First-principles data

1. monoclinic RbScTiO4 (space group P21/m, #11): r2SCAN+rVV10 cell volume (14 atoms) 214.2 Å³
2. trigonal SrNiPdSi (space group P-3m1, #164): DFT (r2SCAN) cell volume 158.2 Å³, number of formula units Z 2, volume per atom 19.77 Å³